DFT results

1. ThCu2Si2 (I4/mmm): r²SCAN phonon energy below which half of the resistivity at 77 K lies 12 meV
2. Li2Sm2Ge3 (Cmcm): r²SCAN phonon energy below which half of the resistivity at 77 K lies 13 meV
3. CuTi4S8 (F-43m): r²SCAN phonon energy below which half of the resistivity at 77 K lies 14 meV
4. TiNb5C4 (C2/m): r²SCAN phonon energy below which half of the resistivity at 77 K lies 19 meV
5. HfZr2N (Cmc21): r²SCAN phonon energy below which half of the resistivity at 77 K lies 17 meV
6. CaCu2Si2 (I4/mmm): r²SCAN phonon energy below which half of the resistivity at 77 K lies 14 meV
7. InSb2Te4 (R-3m): r²SCAN phonon energy below which half of the resistivity at 77 K lies 6.3 meV
8. LaNiCu4 (P-6m2): r²SCAN phonon energy below which half of the resistivity at 77 K lies 12 meV
9. cubic Laves phase SrPd2 (Fd-3m): r²SCAN phonon energy below which half of the resistivity at 77 K lies 10 meV
10. Ta4Nb4Ru (I4/mmm): PBEsol + SOC phonon energy below which half of the resistivity at 77 K lies 16 meV
11. Rh2ZrIn (I4/mmm): r²SCAN phonon energy below which half of the resistivity at 77 K lies 13 meV
12. La2Rh3Si5 (Ibam): r²SCAN phonon energy below which half of the resistivity at 77 K lies 11 meV
13. YCuSi (P6_3/mmc): r²SCAN phonon energy below which half of the resistivity at 77 K lies 17 meV
14. HfPtAl (P-62m): PBEsol + SOC phonon energy below which half of the resistivity at 77 K lies 6.5 meV
15. Ta4NiP (P4/mcc): PBEsol + SOC phonon energy below which half of the resistivity at 77 K lies 14 meV
16. Sr3Ag2 (R-3): r²SCAN phonon energy below which half of the resistivity at 77 K lies 7.0 meV